Simulation summary

According to r2SCAN, La3Au3Zn8 in C2/m has a resistivity times mean free path along worst axis of 32.1 ×10⁻¹⁶ Ω m².

According to r2SCAN, Al3InLa in Imma has an electrons per atom (filled shells, In 5p) of 1.8, a band centre from the Fermi level (filled shells, In 5p) of -2.82 eV, an electrons per atom (filled shells, Al 3p) of 2.0 and a band centre from the Fermi level (filled shells, Al 3p) of -3.37 eV.

At the DD-r2SCANH level, ScSbSe3 in P21/m shows a computed band gap of 1.23 eV.

According to a search for surface states (r2SCAN), TaMg2N3 in Cmc21 has a computed reach of empty surface states into the gap of 0.08 eV, a computed reach of filled surface states into the gap of 0.06 eV and a computed part of the gap that surface states fill of 0.14 eV.